First-principles data

| crystal | symmetry | case | method | result |
|---|---|---|---|---|
| MoF4 | Fdd2 | - | r2SCAN+U+rVV10 | energy of formation -2.66 eV per atom |
| Hf3O3N2 | Cm | conduction-band electrons | HSE06 + SOC | Seebeck coefficient at 300 K (doping 1e+18 per cm³) -594 μV/K; Seebeck coefficient at 300 K (doping 1e+19 per cm³) -396 μV/K; Seebeck coefficient at 300 K (doping 1e+20 per cm³) -200 μV/K; Seebeck coefficient at 300 K (doping 1e+21 per cm³) -40 μV/K |
| Pt3Si/β-Ga2O3(100) interface | - | - | r2SCAN | interface energy 1.31 J/m² |
| NaCa2Si3O8(OH) | P-1 | - | r2SCAN | field gradient Vzz (Na) -0.93 ×10²¹ V/m²; field gradient's asymmetry (Na) 0.37; quadrupole coupling size (Na) 2.33 MHz; highest NQR line (Na) 1.19 MHz; field gradient Vzz (H) 1.56 ×10²¹ V/m²; field gradient's asymmetry (H) 0.16 |
| CeNiB4 | I4/mmm | - | r2SCAN | absorption of a small sphere in water (400 to 700 nm) 18 μm²/μm³; absorption of a small sphere in water (700 to 1350 nm) 5.2 μm²/μm³ |
| Pb4La4Ti7O24 | P3 | (10-11) surface | r2SCAN | surface energy 0.96 J/m² |
| NbVSe4 | P-6m2 | - | r2SCAN+rVV10 | reflectance (450 nm) 37 %; reflectance (550 nm) 34 %; reflectance (633 nm) 37 %; reflectance (650 nm) 38 % |
| CoNi2Ga4 | I4/mmm | - | r2SCAN | electrons per atom (filled shells, Ga 4p) 2.3; band centre from the Fermi level (filled shells, Ga 4p) -4.48 eV |